Computed values

La6 S1 Sb2 Te3 [C2/m, #12] / r2SCAN+rVV10 / Sb 5p PDOS per atom integrated over occupied states 3.7 / mean energy of the filled antimony 5p states measured from the Fermi level -2.47 eV / Te 5s PDOS per atom integrated over occupied states 1.6 / mean energy of the filled tellurium 5s states measured from the Fermi level -12.03 eV / Te 5p PDOS per atom integrated over occupied states 4.4 / mean energy of the filled tellurium 5p states measured from the Fermi level -3.76 eV
Ga1 Ge1 Y1 [Cc, #9] / r2SCAN / Ge 4s PDOS per atom integrated over occupied states 1.2 / mean energy of the filled germanium 4s states measured from the Fermi level -9.92 eV / Ge 4p PDOS per atom integrated over occupied states 3.0 / mean energy of the filled germanium 4p states measured from the Fermi level -3.93 eV
Y3Au2In [P4/mmm] / r2SCAN / In 5p PDOS per atom integrated over occupied states 2.4 / mean energy of the filled indium 5p states measured from the Fermi level -2.14 eV
Ag1 As4 Ba2 Cu3 [P-4m2, #115] / r2SCAN / Ba 5p PDOS per atom integrated over occupied states 6.0 / mean energy of the filled barium 5p states measured from the Fermi level -13.17 eV / Cu 3d PDOS per atom integrated over occupied states 9.7 / mean energy of the filled copper 3d states measured from the Fermi level -2.84 eV / Ag 4d PDOS per atom integrated over occupied states 9.8 / mean energy of the filled silver 4d states measured from the Fermi level -4.79 eV